First-principles data

HfTiCoNi in F-43m
functional: r2SCAN
Hf-site μ_spin magnitude (incl. SOC): 0.15 μ_B
Ti-site μ_spin magnitude (incl. SOC): 0.48 μ_B
Co-site μ_spin magnitude (incl. SOC): 1.42 μ_B
Ni-site μ_spin magnitude (incl. SOC): 0.41 μ_B

Li2IrPtCd2In2 in #115
functional: r2SCAN
Im ε_inter at ħω = 0.5 eV: 41
Im ε_inter at ħω = 0.75 eV: 35
Im ε_inter at ħω = 1 eV: 23
Im ε_inter at ħω = 1.25 eV: 13
Im ε_inter at ħω = 1.5 eV: 7.5
Im ε_inter at ħω = 2 eV: 6.7

Cu(NO3)2 in P21/c
functional: r2SCAN+U+rVV10
exfoliation energy: 21.2 meV/Å^2
exfoliation energy E_exf (dispersion term omitted): 8.4 meV/Å^2

RhSi2 in #225
functional: r2SCAN
D(E) averaged from about 0.2 eV below to about 0.2 eV above EF: 0.327 states/eV per atom
mean carrier speed at the Fermi energy: 8.764 10⁵ m/s
Voigt–Reuss–Hill shear modulus: 18.12 GPa
VRH Young's modulus: 52.53 GPa
C11: 184.4 GPa
C12: 167.5 GPa